DFT results

ordered GaInTe₂.₅Se₀.₅ (Cm) / PET-OMat-S+D3(BJ) (machine-learned potential) / min. optical phonon freq. at Γ (imag. as negative) 23.27 cm^-1
Mg₃SeS₂ (Cc), temperature: 600 K / r2SCAN / phonon frequency below which 50% of the heat is carried for a grain size of 100 nm 68 cm^-1 / phonon frequency below which 90% of the heat is carried for a grain size of 100 nm 165 cm^-1
Ag3Ga5 (Imm2) / r2SCAN / width of the photon-energy range with hyperbolic dispersion 0.00 eV / interband ε2 averaged over 800–2500 nm 79
hexagonal close-packed rubidium / LDA / DOS near EF (about ±0.2 eV) 0.876 states/eV per atom / average vF 6.435 10⁵ m/s / ΔE vs. BCC 3.51 meV/atom
Rb2TiSe3 (P-1) / r2SCAN+rVV10 / shortest Ti–Se distance 2.33 Å / shortest Rb–Se distance 3.42 Å
Sr2NiRh3Sn4 (P-4m2) / r2SCAN / unscreened Drude ħω_p 4.06 eV / lowest principal unscreened plasma frequency 2.54 eV / first (lowest) plasmon energy 11.87 eV / plasmonic quality factor −ε1/ε2 at 633 nm 0.57 / solar absorptance αs (opaque) 36 % / T_vis of a 10 nm film 40 %
Ca₆IrZn (Amm2) / r2SCAN / zz component of the Zn electric-field-gradient tensor in its principal axis system 1.73 ×10²¹ V/m² / η of the EFG at Zn 0.51 / magnitude of the Zn quadrupole coupling constant 5.10 MHz / maximum zinc nuclear quadrupole resonance (NQR) frequency 1.46 MHz
β-In0.5Ga1.5O3/β-In0.25Ga1.75O3 on β-In0.5Ga1.5O3(−201) / a dielectric-dependent hybrid + SOC / conduction band discontinuity ΔEc (positive if higher in β-In₀.₂₅Ga₁.₇₅O₃) -0.019 eV / theoretical bandgap of β-In₀.₅Ga₁.₅O₃ 4.421 eV / theoretical bandgap of β-In₀.₂₅Ga₁.₇₅O₃ 4.521 eV
RbInThCl6 (P-31c) / r2SCAN+rVV10 / electron DOS effective mass 1.6 m_0 / effective density of states for electrons at T = 300 K 5.3e+19 cm⁻³ / energy separation between the two lowest conduction bands 0.15 eV / hole effective mass mh* 1.3 m_0 / hole density-of-states effective mass 1.2 m_0 / effective density of states in the valence band at 300 K 3.2e+19 cm⁻³
YNbSi (P4/nmm) / PBEsol / average energy of a set of vacancies 2.75 eV
PdV2O6 (P-1), temperature: 300 / r2SCAN+U / lattice thermal conductivity along the c axis at 300 K (BTE, r2SCAN+U) 7.73 W m-1 K-1
Ca3MnI8 (R-3m) / HSE06 / highest Mn on-site moment magnitude within atom-centered spheres 4.66 μB
CaMg₂(SO₄)₃ (P6₃/m) / r2SCAN / B/G ratio 1.01 / longitudinal wave speed cL 5.64 km s⁻¹ / shear wave velocity 3.68 km s⁻¹ / average speed of sound 4.04 km s⁻¹ / T_Debye 521 K / minimal lattice thermal conductivity (k_min) 1.4 W m-1 K-1
MnCuAuZn (F-43m) / r2SCAN / Zn 3d electron count per atom (filled states) 10 / band center ε_3d − EF of occupied Zn states -7.67 eV
ScRuPtAl (Pmmm) / r2SCAN / (ρλ)_max (worst transport axis) 36.6 ×10⁻¹⁶ Ω m²
tetragonal TaAs(001) on a tetragonal BaCu₂O₂(001) substrate / r2SCAN+rVV10 (remark: this method failed a lab check: work of separation) / work of separation 0.96 J m-2
Zr4GaC3 (P63/mmc), (0001) surface, ending in Ga over Zr / r2SCAN / vacuum work function 4.50 eV
MnFeCoSi(331) (F4̄3m) / r2SCAN / surface energy 2.41 J m-2
BaGaH4I (C2/m) / r2SCAN shifted to the HSE06 gap / long-wavelength index of refraction 1.91 / high-frequency dielectric constant ε∞ 3.65 / index of refraction at 589 nm 1.97 / static electronic birefringence 0.013 / optical anisotropy Δn (589 nm) 0.016 / Vd 22
Ta₃NbC (C2/m) / PBEsol / atomic volume 15.3 Å³/atom
ScSnF₅ (Immm) / r2SCAN / C44 3.8 GPa / C55 5.2 GPa / C66 27.2 GPa
Al2VBO6 (Pnma) / r2SCAN+U / theoretical min. direct gap 1.95 eV
AlTe (aluminum monotelluride) (Fm3̄m), -0.75% uniaxial strain parallel to [001] / MS-PBEl / DOS near EF (about ±0.2 eV) 0.427 states/eV per atom / average vF 10.21 10⁵ m/s / strain energy 0.377 meV/atom / longitudinal stress in uniaxial tension (+) or compression (−) -0.752 GPa
Na₄AuSn (Fmmm) / r2SCAN / ωp 3.31 eV / Fermi velocity vF (rms) 5.31 ×10⁵ m/s / ρ0 × λ 26.2 ×10⁻¹⁶ Ω m² / lowest Drude plasma frequency 2.40 eV / max. plasma freq. 4.39 eV / ρλ along the most favorable axis 16.3 ×10⁻¹⁶ Ω m²